Computed values

crystal, symmetry, system, method, remark, result
La2Nb2O7, "Fd-3m, No. 227", -, r2SCAN meta-GGA, -, shear modulus of elasticity 75 GPa; E 197 GPa
MnCo2AuN, "P4/mmm, No. 123", -, r2SCAN meta-GGA, -, net magnetic moment μ 1.38 μB per atom
BaNi2Ga5, "Immm, No. 71", -, r2SCAN meta-GGA, -, bulk modulus K 70 GPa
Nb12WO33, "C2, No. 5", free holes, r²SCAN with spin–orbit coupling, "The holes are so heavy that they may hop rather than move in bands, which the calculation assumes", maximum S²σ/τ at room temperature 4.1 ×10¹⁰ W/(m K² s); maximum S²σ/τ at 600 K 7.9 ×10¹⁰ W/(m K² s); maximum S²σ/τ at 900 K 11 ×10¹⁰ W/(m K² s)
Tl2CaCl3F, "Immm, No. 71", -, r²SCAN with spin–orbit coupling, -, valence-band spin splitting 0.00 meV; spin-splitting parameter α of the valence band 0.00 eV Å; conduction band spin-splitting energy 0.00 meV; spin-splitting strength α in the conduction band 0.00 eV Å
C8H12N2NiO4S2, "P21, No. 4", -, r²SCAN+rVV10, -, net magnetization 0.082 T
Ir(111)/ML α-In2Se3 (octahedral In down), -, -, r²SCAN+rVV10, the sheet didn't stay whole, unrelaxed work of adhesion 1.783 J/m²; vertical separation d_z at the interface 2.417 Å; contact work function 5.633 eV; ΔE_vac on adding the sheet -1.616 eV
MgP, P42/mnm, at 600 K, r2SCAN meta-GGA, -, κ_lat 6.0 W m-1 K-1; lattice thermal conductivity κ_l in the absence of isotopic disorder 6.1 W m-1 K-1; κ_lat (grain size 100 nm) 4.1 W m-1 K-1; lattice thermal diffusivity 3.4 mm²/s; isochoric volumetric heat capacity 1.77 MJ/(m³ K); heat-capacity-weighted relative anharmonic linewidth (% of phonon frequency) 2.2
Nb2PdIn, "Pmma, No. 51", -, r2SCAN meta-GGA, -, 4d-projected local density of states at the Fermi level per eV per niobium atom 0.63; 4d-projected local density of states at the Fermi level per eV per palladium atom 0.24; 5s-projected local density of states at the Fermi level per eV per indium atom 0.058; 5p-projected local density of states at the Fermi level per eV per indium atom 0.30
MgHg3SeTe2S, Pm, -, r²SCAN+rVV10, -, volume 30.4 Å³/atom
ZrVSn, "P4/nmm, No. 129", -, optB86b-vdW, doubtful: it includes the strain energy of another functional's geometry, formation enthalpy -0.32 eV/atom
Cs4InSbBr12, P4/mmm, 121Sb Mössbauer spectrum, r²SCAN+rVV10, -, δ(Sb) relative to InSb 2.31 mm/s; Sb quadrupole coupling constant 0.60 mm/s; electric field gradient V_zz at Sb -1.36 ×10²¹ V/m²; EFG asymmetry (Sb) 0.00
Mg2Hg2S3Se, "P3m1, No. 156", -, HLE17, -, directionally averaged hole effective mass (harmonic mean) 0.450 m₀
ScNbC2, "P63/mmc, No. 194", -, PET-OMat-S (machine-learned potential), -, volume 12.0 Å³/atom
Co2Al2Si, "P-3m1, No. 164", -, DFT (PBEsol), -, electronic DOS in a window of about ±0.4 eV centered on the Fermi energy 0.581 states/eV per atom
Ti3Si, "Cmcm, No. 63", -, r2SCAN meta-GGA, -, shear modulus of elasticity 61.2 GPa; E 160 GPa; Poisson's ratio (μ) 0.31; density ρ 4.58 g cm⁻³; bulk modulus (K) 137 GPa; universal anisotropy 1.1
MgZrIrTl, "F-43m, No. 216", -, DFT (PBEsol), doubtful, direction-averaged optical dielectric constant 22.61; directionally averaged long-wavelength refractive index 4.755
BaAl2Cd2, "I4/mmm, No. 139", -, rev-vdW-DF2, -, minimum optical phonon frequency ω_min at the Γ point (imaginary modes negative) 35.93 cm-1
V3SnO8, "Immm, No. 71", -, MACE-MPA-0 (machine-learned potential), -, bulk modulus K 222 GPa
LaYSeS, "R3m, No. 160", -, r2SCAN meta-GGA, -, 5d-projected local density of states at the Fermi level per eV per lanthanum atom 0.71; 4f-projected local density of states at the Fermi level per eV per lanthanum atom 0.16; 4d-projected local density of states at the Fermi level per eV per yttrium atom 0.52; 4p-projected local density of states at the Fermi level per eV per selenium atom 0.060; 3p-projected local density of states at the Fermi level per eV per sulfur atom 0.046
TlGaCr2O8, "P-3m1, No. 164", -, r²SCAN shifted to the HSE06 gap, -, direct absorption onset at α = 1 μm⁻¹ 3.99 eV; theoretical absorption threshold measured from the band-gap energy 0.10 eV; direct absorption onset at α = 10 μm⁻¹ 4.09 eV; α_dir(589 nm) 0.00 per μm; ideal solar conversion efficiency of a 0.5 micron thick PV cell without phonon-assisted absorption 0.0 %
tetraindium triselenide, "Pnnm, No. 58", "temperature: 300, bands: hse06, carriers: holes, doping: 19", phonons at Γ and the response to a field (r²SCAN+rVV10), -, static dielectric constant ε_s (AMSET input) 27.3; effective polar phonon energy 15 meV
Sr2MnInSe5, "Cmc21, No. 36", -, HSE06 hybrid DFT, -, theoretical E_g (one spin channel) 2.44 eV
In11Se16, "P-4m2, No. 115", -, r2SCAN meta-GGA, -, intermediate principal plasma energy normalized to the largest 1; solar absorptance of a flat surface 75 %; visible light transmission (VLT) at 10 nm film thickness 68 %; −Re(ε)/Im(ε) at a wavelength of 633 nm 0.00; spectral reflectance at 633 nm 26 %; absolute reflectance anisotropy between polarizations at 633 nm 0 points